Computed values

FeCu2PtNi4 [P4mm] by MACE-MPA-0 (machine-learned potential) → unit cell volume (8 atoms) 96.16 Å³
Mg14ZnVO16 [Pmmm] by r²SCAN+U → unit cell volume 300.5 Å³, number of atoms in the cell 32
Sr2CdCl6 [P2_1/c] by r²SCAN+rVV10 → unit cell volume 463.9 Å³, number of formula units Z 2
CaLa2HfO6 [R-3] by DFT-HSE06 → unit cell volume (hexagonal axes, Z = 3) 444.0 Å³
Pd3In2S2 [R-3m] by DFT-r2SCAN → unit cell volume (hexagonal axes) 398.0 Å³, number of atoms in the cell 21
MgCdSe2 [Pmc2_1] by DFT-r2SCAN → unit cell volume 220.1 Å³, number of formula units Z 2, volume per atom 27.51 Å³
Li2LuYTe4 [P-3m1] by r²SCAN+rVV10 → unit cell volume (Z = 1) 221.7 Å³, volume per atom 27.71 Å³
Cs2NaCrF6 [Fm-3m] by DFT-PBE → unit cell volume (Z = 4) 688.9 Å³
HfZrC2 [R-3m] by SevenNet-l3i5 (machine-learned potential) → unit cell volume (hexagonal axes) 154.8 Å³, number of formula units Z 3, volume per atom 12.90 Å³
InSb by DFT-PBEsol → unit cell volume 274.4 Å³, number of formula units Z 4
Ta5NbTe8 [Pm] by DFT-PBEsol → unit cell volume 350.2 Å³, number of formula units Z 1, volume per atom 25.01 Å³
C6H6Br2Cl2CuN4 [C2/c] by r²SCAN+rVV10 → unit cell volume (Z = 4) 1168 Å³, volume per atom 13.90 Å³